Formula  Space group  Case  Method  Result
hexagonal FeInO3  P63/mmc  -  r2SCAN+U  magnetic moment per atom 0.0 μB/atom
rhombohedral ZnInGaO4 (indium gallium zinc oxide)  R3m  Li incorporated on the Ga sublattice  HSE06  ZPL position for electron capture by a center of charge -1 1.44 eV; d_FC (electron capture, initial charge state -1) 1.12 eV; mean phonon energy of the q → q − 1 electron-capture transition with q = -1 46 meV; lower limit of the Huang-Rhys parameter for electron capture at q = -1 24.4; classical ΔE_b for nonradiative electron capture at charge -1 0.02 eV
HfZr3Sb4  P3m1  -  r2SCAN  reflectance at 450 nm 43 %; reflectance at 550 nm 42 %; reflectance at 633 nm 45 %; reflectance at 650 nm 46 %
orthorhombic SrVO2(SeO3)F  Pbca  Cl incorporated on the O sublattice, site 8c at 0.13 0.61 0.39  r2SCAN with HSE06 band edges  emission linewidth at room temperature for hole capture by the 0 charge state 0.72 eV